Calculations on ZnSm₂BaO₅ (Pnma) with r²SCAN shifted to the HSE06 gap yield a long-wavelength limit of the optical refractive index n_∞ of 2.01, an ion-clamped dielectric constant of 4.02, a 589 nm refractive index of 2.04, a Δn (long-wavelength limit) of 0.023, a Δn(589 nm) of 0.025 and a ν_d of 39.
Calculations on GaNaTe₂ (I4/mcm) (at 300 K) with r²SCAN+rVV10 yield a median MFP of heat-carrying phonons of 6.4 nm, a median v_g (heat carriers) of 1.6 km s⁻¹ and a median phonon lifetime (heat-carrying modes) of 4.0 ps.
Calculations on PNS (P32) with r2SCAN yield a lowest q = 0 optical phonon frequency ν_opt (minus sign if imaginary) of 87.41 1/cm, a mean electronic dielectric constant ε_∞ of 5.578, a directionally averaged long-wavelength refractive index of 2.362 and a birefringence (n_e − n_o) of 0.019.
With r²SCAN+SOC, we obtain for AlIn₃N₃P (P3m1) a ΔH_f of -0.26 eV/atom.